Simulation summary

Compound & Space group & Method & Result \\
\hline
CuAuSb & F-43m & r2SCAN & states at Fermi level with spin-orbit coupling 0.36 per eV per atom \\
Ta₃Nb₄ & I4/mmm, tetragonal & r2SCAN & states at Fermi level with spin-orbit coupling 1.32 per eV per atom; cohesive energy with spin-orbit coupling 6.85 eV/atom \\
Hf₅TiN₅ & C2/m, monoclinic & r2SCAN & states at Fermi level with spin-orbit coupling 0.34 per eV per atom; cohesive energy with spin-orbit coupling 7.06 eV/atom \\
Sr₂BiPdO₆ & P2₁/c, monoclinic & r2SCAN & states at Fermi level with spin-orbit coupling 0.18 per eV per atom \\